Simulation summary

compound, symmetry, system, method, result
CaAl2C2, P-3m1, -, MACE-MPA-0 (machine-learned potential), lowest optical phonon at the zone centre (negative if imaginary) 153.3 cm⁻¹
tin carbide (SnC), P3m1, (0001) in-plane biaxial strain of +1.6%, PBEsol, lowest optical phonon at the zone centre (negative if imaginary) 36.90 cm⁻¹
strontium scandium hafnium oxide (SrSc2HfO6), P-3m1, -, PET-OMat-S (machine-learned potential), lowest optical phonon at the zone centre (negative if imaginary) 63.09 cm⁻¹; mean lattice thermal conductivity at 300 K 3.372 W/(m K); lattice thermal conductivity across the c axis at 300 K 3.949 W/(m K); lattice thermal conductivity along the c axis at 300 K 2.219 W/(m K); mean lattice thermal conductivity at 300 K with a single isotope of each element 3.376 W/(m K)
Hf3LiAl2 intermetallic, P4/mmm, -, HSE06, lowest optical phonon at the zone centre (negative if imaginary) 48.75 cm⁻¹
InBNP, R3m, at 15 GPa, r²SCAN, lowest optical phonon at the zone centre (negative if imaginary) 139.7 cm⁻¹; mean lattice thermal conductivity at 300 K 99.92 W/(m K); lattice thermal conductivity across the c axis at 300 K 118.0 W/(m K); lattice thermal conductivity along the c axis at 300 K 63.87 W/(m K); mean lattice thermal conductivity at 300 K with a single isotope of each element 102.1 W/(m K)
monoclinic Mo2HfO8, C2/c, "biaxially strained by +2% in the (001) plane, cell otherwise fixed", HSE06, lowest optical phonon at the zone centre (negative if imaginary) 69.06 cm⁻¹
SnNi4SiO8, F-43m, at 4 GPa, PBEsol, lowest optical phonon at the zone centre (negative if imaginary) 139.4 cm⁻¹
nickel boride (Ni2B), I4/mcm, at 4.5 GPa, PBEsol, lowest optical phonon at the zone centre (negative if imaginary) 165.7 cm⁻¹
beryllium zinc selenide (Be3ZnSe4), P-43m, at 5 GPa, GFN1-xTB (tight binding), lowest optical phonon at the zone centre (negative if imaginary) 111.7 cm⁻¹
HfSSe, P3m1, -1% biaxial strain in the (0001) plane, r2SCAN+D3(BJ), lowest optical phonon at the zone centre (negative if imaginary) 14.76 cm⁻¹
Mg6NiPtPd4 intermetallic, I4/mmm, +0.8% uniaxial strain parallel to [001], PBEsol, lowest optical phonon at the zone centre (negative if imaginary) 82.19 cm⁻¹
AlPbP, P3m1, -, PET-OMat-S (machine-learned potential), lowest optical phonon at the zone centre (negative if imaginary) 14.21 cm⁻¹